First-principles data

| Crystal | Symmetry | Functional | Conventional cell volume (hexagonal axes) [Å³] | Number of formula units Z | Volume per atom [Å³] |
|---|---|---|---|---|---|
| TlBi | R-3m | DFT (PBEsol) | 178.8 | 3 | 29.79 |